Simulation summary

Q: What does r2SCAN give for AgSbS₂ in R3m, No. 160?
A: The unit cell volume (hexagonal axes) is 283.8 Å³ and the number of formula units Z is 3.

Task: estimate the LDA result for Hf₂InC in R3m, No. 160.
Answer: unit cell volume (hexagonal axes, Z = 3) 201.0 Å³

Q: What does HSEsol give for YCuSe2 in P21/c?
A: The unit cell volume (Z = 4) is 327.7 Å³.

Task: estimate the r2SCAN result for GaSiBO5 in Pnma.
Answer: cell volume 302.4 Å³ and number of formula units Z 4

Task: estimate the r2SCAN result for Ti₈AlSb₂ in C2/m, No. 12.
Answer: unit-cell volume 397.8 Å³ and number of formula units Z 2

Q: What does rev-vdW-DF2 give for MoTeSe in P6₃mc, No. 186?
A: The volume of the conventional unit cell is 137.4 Å³ and the number of formula units Z is 2.

Task: estimate the r2SCAN+D3(BJ) result for Cu₃Ga in Pm-3m, No. 221.
Answer: volume of the conventional unit cell (4 atoms) 48.02 Å³

Q: What does r2SCAN+rVV10 give for BaNb₂O₆ in R3m, No. 160?
A: The conventional cell volume (hexagonal axes) is 386.1 Å³ and the number of atoms in the cell is 27.

Q: What does r2SCAN+rVV10 give for CsAg₄I₅ in P2₁3, No. 198?
A: The unit cell volume is 1457 Å³, the number of atoms in the cell is 40 and the volume per atom is 36.43 Å³.

Q: What does SevenNet-l3i5 (machine-learned potential) give for KLaTi₂O₆ in Fm-3m, No. 225?
A: The unit cell volume (40 atoms) is 486.3 Å³ and the volume per atom is 12.16 Å³.

Task: estimate the MACE-MPA-0 (machine-learned potential) result for InPO4 in I-4.
Answer: unit cell volume (Z = 2) 222.9 Å³

Q: What does r2SCAN+rVV10 give for KAgHfCl6 in P-31c?
A: The unit cell volume is 514.1 Å³, the number of formula units Z is 2 and the volume per atom is 28.56 Å³.

Q: What does PBEsol give for IrWO₅ in Amm2, No. 38?
A: The cell volume (14 atoms) is 180.6 Å³.

Q: What does LAK give for GdPd in Cmcm, No. 63?
A: The cell volume V is 194.9 Å³ and the number of atoms in the cell is 8.

Task: estimate the PET-MAD-S 1.6 (machine-learned potential) result for Ti₃Ir₂In₃ in P-62m, No. 189.
Answer: conventional cell volume (Z = 1) 141.7 Å³

Task: estimate the rev-vdW-DF2 result for PbBi₂S₄ in Pnma, No. 62.
Answer: cell volume V (28 atoms) 702.0 Å³ and volume per atom 25.07 Å³